Simulation summary

When CsN5Zr4 in R-3m is calculated with r2SCAN+rVV10, harmonic, the ratio of the lowest phonon gap's upper edge to its lower (1 if there is no gap) by r2SCAN is 1.21, the zero-point energy by r2SCAN is 59.8 meV per atom and the vibrational entropy at 298 K by r2SCAN is 210 J/(mol K).
We ran r2SCAN, harmonic on IrZn5 in P3m1 (element: Zn) and found that its ratio of the lowest phonon gap's upper edge to its lower (1 if there is no gap) by r2SCAN is 1, its zero-point energy by r2SCAN is 25.2 meV per atom, its vibrational entropy at 298 K by r2SCAN is 230.4 J/(mol K), its mean frequency of Zn's vibrations by r2SCAN is 140 cm⁻¹, its mean force constant of Zn by r2SCAN is 88 N/m and its root-mean-square displacement of Zn along one axis at 0 K by r2SCAN is 0.0475 Å.
When O4Sr2Ta in I4/mmm is calculated with r2SCAN+rVV10, harmonic, the ratio of the lowest phonon gap's upper edge to its lower (1 if there is no gap) by r2SCAN is 1.15, the zero-point energy by r2SCAN is 51.2 meV per atom and the vibrational entropy at 298 K by r2SCAN is 182.7 J/(mol K).
When LaScTeO6 in P-31c is calculated with r2SCAN, harmonic, the ratio of the lowest phonon gap's upper edge to its lower (1 if there is no gap) by r2SCAN is 1.08, the zero-point energy by r2SCAN is 67.9 meV per atom and the vibrational entropy at 298 K by r2SCAN is 175.5 J/(mol K).
When BF4Ga in Pnma is calculated with r2SCAN, harmonic, the ratio of the lowest phonon gap's upper edge to its lower (1 if there is no gap) by r2SCAN is 2.08, the zero-point energy by r2SCAN is 70.2 meV per atom and the vibrational entropy at 298 K by r2SCAN is 180.0 J/(mol K).
We ran r2SCAN, harmonic on Ga3O7V in R3m and found that its ratio of the lowest phonon gap's upper edge to its lower (1 if there is no gap) by r2SCAN is 1.03, its zero-point energy by r2SCAN is 74.0 meV per atom and its vibrational entropy at 298 K by r2SCAN is 207 J/(mol K).
When LaAl11 in I41/amd is calculated with r2SCAN, harmonic, the ratio of the lowest phonon gap's upper edge to its lower (1 if there is no gap) by r2SCAN is 1, the zero-point energy by r2SCAN is 39.6 meV per atom and the vibrational entropy at 298 K by r2SCAN is 341 J/(mol K).
When orthorhombic AsCa3N is calculated with r2SCAN, harmonic, the ratio of the lowest phonon gap's upper edge to its lower (1 if there is no gap) by r2SCAN is 1, the zero-point energy by r2SCAN is 39.7 meV per atom and the vibrational entropy at 298 K by r2SCAN is 149.0 J/(mol K).
When Co3Ge2Mn in P-3m1 is calculated with r2SCAN, harmonic, the ratio of the lowest phonon gap's upper edge to its lower (1 if there is no gap) by r2SCAN is 1, the zero-point energy by r2SCAN is 37.5 meV per atom, the vibrational entropy at 298 K by r2SCAN is 168.0 J/(mol K) and the harmonic heat capacity per volume at 298 K by r2SCAN is 3.251 MJ/(m³·K).
We ran r2SCAN+rVV10, harmonic on CoMo3P4 in P63/mmc and found that its ratio of the lowest phonon gap's upper edge to its lower (1 if there is no gap) by r2SCAN is 1.07, its zero-point energy by r2SCAN is 52.5 meV per atom and its vibrational entropy at 298 K by r2SCAN is 172.8 J/(mol K).
We ran r2SCAN, harmonic on MoZn3 in Pm-3m and found that its ratio of the lowest phonon gap's upper edge to its lower (1 if there is no gap) by r2SCAN is 1, its zero-point energy by r2SCAN is 32.6 meV per atom and its vibrational entropy at 298 K by r2SCAN is 123.6 J/(mol K).
When GaInMgTe4 in I-4 is calculated with r2SCAN, harmonic, the ratio of the lowest phonon gap's upper edge to its lower (1 if there is no gap) by r2SCAN is 1.12, the zero-point energy by r2SCAN is 23.6 meV per atom and the vibrational entropy at 298 K by r2SCAN is 296.8 J/(mol K).
When NbSi in Cmcm is calculated with r2SCAN, harmonic, the ratio of the lowest phonon gap's upper edge to its lower (1 if there is no gap) by r2SCAN is 1.37, the zero-point energy by r2SCAN is 49.0 meV per atom and the vibrational entropy at 298 K by r2SCAN is 47.6 J/(mol K).
When SrO3 in Aea2 is calculated with r2SCAN, harmonic, the ratio of the lowest phonon gap's upper edge to its lower (1 if there is no gap) by r2SCAN is 1.08, the zero-point energy by r2SCAN is 61.2 meV per atom and the vibrational entropy at 298 K by r2SCAN is 97.6 J/(mol K).
We ran r2SCAN, harmonic on C4GaTi3 in Pm-3m and found that its ratio of the lowest phonon gap's upper edge to its lower (1 if there is no gap) by r2SCAN is 1, its zero-point energy by r2SCAN is 72.6 meV per atom and its vibrational entropy at 298 K by r2SCAN is 128.8 J/(mol K).
We ran r2SCAN, harmonic on OSc3Zn in Pm-3m and found that its ratio of the lowest phonon gap's upper edge to its lower (1 if there is no gap) by r2SCAN is 1.15, its zero-point energy by r2SCAN is 45.0 meV per atom and its vibrational entropy at 298 K by r2SCAN is 131.5 J/(mol K).
When AgKSe in Cmcm (element: Ag) is calculated with r2SCAN+rVV10, harmonic, the ratio of the lowest phonon gap's upper edge to its lower (1 if there is no gap) by r2SCAN is 1.18, the zero-point energy by r2SCAN is 20.3 meV per atom, the vibrational entropy at 298 K by r2SCAN is 137.4 J/(mol K), the mean frequency of Ag's vibrations by r2SCAN is 88 cm⁻¹, the mean force constant of Ag by r2SCAN with dispersion forces is 84 N/m and the root-mean-square displacement of Ag along one axis at 0 K by r2SCAN is 0.0534 Å.
We ran r2SCAN+rVV10, harmonic on AsCdLuSe in P3m1 and found that its ratio of the lowest phonon gap's upper edge to its lower (1 if there is no gap) by r2SCAN is 1, its zero-point energy by r2SCAN is 23.2 meV per atom and its vibrational entropy at 298 K by r2SCAN is 164.4 J/(mol K).
When B2C2Lu in P4/mbm is calculated with r2SCAN, harmonic, the ratio of the lowest phonon gap's upper edge to its lower (1 if there is no gap) by r2SCAN is 1.13, the zero-point energy by r2SCAN is 108.8 meV per atom and the vibrational entropy at 298 K by r2SCAN is 71.0 J/(mol K).
We ran r2SCAN, harmonic on MgN4Zr3 in Pm-3m (element: Mg) and found that its ratio of the lowest phonon gap's upper edge to its lower (1 if there is no gap) by r2SCAN is 1.07, its zero-point energy by r2SCAN is 66.4 meV per atom, its vibrational entropy at 298 K by r2SCAN is 137.6 J/(mol K), its mean frequency of Mg's vibrations by r2SCAN is 296 cm⁻¹, its mean force constant of Mg by r2SCAN is 130 N/m and its root-mean-square displacement of Mg along one axis at 0 K by r2SCAN is 0.0497 Å.
We ran r2SCAN, harmonic on InLaSr in Pnma and found that its ratio of the lowest phonon gap's upper edge to its lower (1 if there is no gap) by r2SCAN is 1, its zero-point energy by r2SCAN is 16.2 meV per atom and its vibrational entropy at 298 K by r2SCAN is 146.4 J/(mol K).
When KO9Sr2Ta3 in P-3m1 is calculated with r2SCAN, harmonic, the ratio of the lowest phonon gap's upper edge to its lower (1 if there is no gap) by r2SCAN is 1.26, the zero-point energy by r2SCAN is 58.4 meV per atom and the vibrational entropy at 298 K by r2SCAN is 342 J/(mol K).
We ran r2SCAN+rVV10, harmonic on TeZn in P6222 and found that its ratio of the lowest phonon gap's upper edge to its lower (1 if there is no gap) by r2SCAN is 1.05, its zero-point energy by r2SCAN is 22.3 meV per atom and its vibrational entropy at 298 K by r2SCAN is 84.2 J/(mol K). Experimentally, TeZn (F-43m) has a standard entropy of 82.12 J/(mol K) (298 K, from fit to measured heat capacities, calorimetry).
When Fe2Co7Al2B8 in Immm is calculated with r2SCAN, harmonic, the ratio of the lowest phonon gap's upper edge to its lower (1 if there is no gap) by r2SCAN is 1.07, the zero-point energy by r2SCAN is 73.5 meV per atom, the vibrational entropy at 298 K by r2SCAN is 304 J/(mol K) and the harmonic heat capacity per volume at 298 K by r2SCAN is 3.58 MJ/(m³·K).
When O4ThTi in I41/a is calculated with r2SCAN, harmonic, the ratio of the lowest phonon gap's upper edge to its lower (1 if there is no gap) by r2SCAN is 1.04, the zero-point energy by r2SCAN is 64.2 meV per atom and the vibrational entropy at 298 K by r2SCAN is 123.6 J/(mol K).
When Mo3Ta2W in P4mm is calculated with r2SCAN, harmonic, the ratio of the lowest phonon gap's upper edge to its lower (1 if there is no gap) by r2SCAN is 1, the zero-point energy by r2SCAN is 33.9 meV per atom and the vibrational entropy at 298 K by r2SCAN is 181.2 J/(mol K).
We ran r2SCAN+rVV10, harmonic on B12Y in Fm-3m and found that its ratio of the lowest phonon gap's upper edge to its lower (1 if there is no gap) by r2SCAN is 1.03, its zero-point energy by r2SCAN is 117.3 meV per atom and its vibrational entropy at 298 K by r2SCAN is 108 J/(mol K).
We ran r2SCAN, harmonic on As2K2Pt in Cmcm (element: Pt) and found that its ratio of the lowest phonon gap's upper edge to its lower (1 if there is no gap) by r2SCAN is 1.32, its zero-point energy by r2SCAN is 21.7 meV per atom, its vibrational entropy at 298 K by r2SCAN is 220.5 J/(mol K), its mean frequency of Pt's vibrations by r2SCAN is 83 cm⁻¹, its mean force constant of Pt by r2SCAN is 133 N/m and its root-mean-square displacement of Pt along one axis at 0 K by r2SCAN is 0.0428 Å.
We ran r2SCAN, harmonic on B4La2O9 in P-1 and found that its ratio of the lowest phonon gap's upper edge to its lower (1 if there is no gap) by r2SCAN is 1.03, its zero-point energy by r2SCAN is 105.1 meV per atom and its vibrational entropy at 298 K by r2SCAN is 198 J/(mol K).
When MgO2 in I4/mcm is calculated with r2SCAN, harmonic, the ratio of the lowest phonon gap's upper edge to its lower (1 if there is no gap) by r2SCAN is 1.55, the zero-point energy by r2SCAN is 77.5 meV per atom, the vibrational entropy at 298 K by r2SCAN is 44.1 J/(mol K) and the harmonic heat capacity per volume at 298 K by r2SCAN is 3.46 MJ/(m³·K).
When ZrSnO4 in Pca21 is calculated with r2SCAN, harmonic, the ratio of the lowest phonon gap's upper edge to its lower (1 if there is no gap) by r2SCAN is 1.01, the zero-point energy by r2SCAN is 69.0 meV per atom and the vibrational entropy at 298 K by r2SCAN is 107.4 J/(mol K).
When Se7Sn5 in C2/m is calculated with r2SCAN+rVV10, harmonic, the ratio of the lowest phonon gap's upper edge to its lower (1 if there is no gap) by r2SCAN is 1, the zero-point energy by r2SCAN is 20.9 meV per atom and the vibrational entropy at 298 K by r2SCAN is 526 J/(mol K).